Bi4S9Sb2 (Cm, monoclinic) by r²SCAN+D3(BJ) -> mean first-shell distance ⟨R⟩ for the S site 2.823 Å